DFT results

| compound | symmetry | system | method | remark | result | expt. |
|---|---|---|---|---|---|---|
| Sb2Te3 | C2/m | holes | r2SCAN + SOC | The undoped crystal's own electrons and holes change the coefficient by 10 μV/K or more up to 10¹⁹ per cm³ at 600 K and up to 10²⁰ at 900 K, and the second set's often at heavier doping and lower temperature too. Those values, of which some even have their sign reversed, hang on the gap, and on giving electrons and holes the same relaxation time. r2SCAN usually makes a gap too narrow. HSE06 gives these bands a gap of 0.38 eV | largest ratio of power factor to scattering time at 300 K with a thermopower of at least 100 μV/K in magnitude 9.8 ×10¹⁰ W/(m K² s) | - |
| hexagonal MgRu<sub>6</sub>As<sub>4</sub> | P-6m2 | neutral antisite Mg on the As sublattice (MgAs) (6-fold site), 33-atom simulation cell | r2SCAN meta-GGA | - | mean outward NN displacement Δr around the defect 0.100 Å; maximum atomic displacement in the host lattice 0.135 Å | - |
| FrAlH2 | Cmcm | - | r2SCAN meta-GGA | - | aluminum 3p occupation number per atom 2.3; barycentre of the filled part of the Al 3p band referenced to the valence band edge E<sub>v</sub> -2.46 eV; hydrogen 1s occupation number per atom 1.3; barycentre of the filled part of the H 1s band referenced to the valence band edge E<sub>v</sub> -4.31 eV | - |
| LuTaSe4 | P2/c | -3% uniaxial strain along [010] | DD-RSH-CAM | - | computed band gap 1.15 eV | - |
| Ba2AgAu3 | Fmmm | - | r2SCAN meta-GGA | - | bulk modulus B<sub>0</sub> 48 GPa | - |
| tetragonal indium(III) selenide (In<sub>2</sub>Se<sub>3</sub>) | I4<sub>1</sub>md | - | r2SCAN+rVV10 | - | conduction-band effective mass 0.24 m₀ | In2Se3 (phase not stated): electron mass 0.24 m_e |
| monoclinic Ba<sub>4</sub>Pt<sub>2</sub>In<sub>3</sub> | C2/m | - | r2SCAN meta-GGA | - | average Bader volume of Ba 34.6 Å3; average Bader volume of Pt 31.3 Å3; average Bader volume of In 34.5 Å3 | - |
| orthorhombic Cu<sub>3</sub>VO<sub>6</sub> | Cmc2<sub>1</sub> | - | r2SCAN meta-GGA | - | T<sub>N</sub> 23 K; magnetic transition temperature (MFA) 40 K; Θ<sub>CW</sub> 14 K; magnon bandwidth 40 meV; maximum magnon velocity 6.4 km/s; slowest spin-wave velocity v<sub>sw</sub> 3.3 km/s | - |
| Ba4TiRu3O12 | R-3m | (01-12) surface, ending in BaO over BaO2, from the bulk band edges | HSE06 hybrid DFT | - | valence band maximum below the vacuum level 3.58 eV | - |
| tetragonal SrAg<sub>2</sub>Sb<sub>2</sub> | I4/mmm | - | r2SCAN+rVV10 | - | resistivity–mean free path product along the worst axis 25.8 ×10⁻¹⁶ Ω m² | - |
| rhombohedral Cs<sub>2</sub>Cu<sub>3</sub>ZnF<sub>12</sub> | R-3m | - | r2SCAN meta-GGA | - | ΔH<sub>f</sub> -2.26 eV atom⁻¹ | - |
| tetragonal AgZnAuSiTe<sub>4</sub> | I-4 | (001) face | r2SCAN meta-GGA | may be polar | surface energy 0.33 J m-2 | - |
| monoclinic LaCuS<sub>2</sub> | P2<sub>1</sub>/c | Zr incorporated on the La sublattice (ZrLa), in the growth environment that most promotes this defect | r2SCAN with HSE06 band edges | further charges may be stable | formation energy ΔE<sub>f</sub> with the Fermi level at the center of the bandgap 1.05 eV | - |
| tetragonal Sc<sub>3</sub>FeZn<sub>2</sub> | P4/mmm | - | r2SCAN + SOC | - | spin magnetization μ₀M 0.08 T | - |
| Rb2CdPaSe4 | P2/m | - | r2SCAN+rVV10 shifted to the HSE06 gap | - | computed absorption threshold measured from the band-gap energy 0.19 eV; direct absorption edge (α = 10 μm⁻¹) 4.11 eV; α<sub>direct</sub> at λ = 589 nm 0.00 per μm; limiting efficiency of a 0.5-micrometre-thick solar cell based on the direct absorption spectrum 11.1 % | - |
| rhombohedral CdGaAsS | R3m | biaxially strained by -1% in the (0001) plane | HSE06 hybrid DFT | - | computed smallest valence-to-conduction band gap at the same k-point 1.460 eV | - |
| monoclinic MgCrSi<sub>2</sub>O<sub>6</sub> | C2/c | - | r2SCAN+U | - | bandgap pressure coefficient α<sub>P</sub> 4.0 meV/GPa; computed band-gap deformation potential dE_g/d ln V -0.40 eV; computed derivative of the smallest direct gap with respect to ln V -0.40 eV; d ln M/d ln V 0.04; K 102 GPa | bulk modulus 133 GPa (clinopyroxene HP-C2/c, high-pressure phase) |
| V6O13 | C2/m | - | r2SCAN+U | - | N(E<sub>F</sub>) 0.099 per eV per atom | - |
| SrBiO3 | P21/c | - | HSE06 hybrid DFT | - | ΔH<sub>f</sub> -1.79 eV atom⁻¹ | - |
| trigonal RbTlInCl<sub>6</sub> | P312 | - | r2SCAN+rVV10 | - | barycentre of the filled part of the In 5s band referenced to the valence band edge E<sub>v</sub> -7.34 eV; indium 5p occupation number per atom 1.4; chlorine 3p occupation number per atom 5.5; barycentre of the filled part of the Cl 3p band referenced to the valence band edge E<sub>v</sub> -2.74 eV | - |
| rhombohedral K<sub>2</sub>Cu<sub>2</sub>OsO<sub>6</sub> | R-3m | - | r2SCAN+U | - | oxygen 2p occupation number per atom 4.9; barycentre of the filled part of the O 2p band referenced to the valence band edge E<sub>v</sub> -3.43 eV | - |
| triclinic C<sub>6</sub>H<sub>4</sub>N<sub>3</sub>Cl | P-1 | - | r2SCAN+rVV10 | - | C24 -2.5 GPa; C25 0.1 GPa; C26 1.0 GPa; C34 12.2 GPa; C35 -3.4 GPa; C36 -1.4 GPa | - |
| hexagonal RbGa<sub>3</sub>(SeO<sub>3</sub>)<sub>2</sub>F<sub>6</sub> | P6<sub>3</sub>mc | - | HSE06 hybrid DFT | - | computed min. direct gap 6.99 eV; computed E<sub>g</sub> (with SOC) 6.94 eV | - |
| TiIrPtGa | I-4m2 | - | r2SCAN meta-GGA | - | Ga NQCC (absolute value) 8.11 MHz; highest Ga NQR frequency 4.06 MHz | - |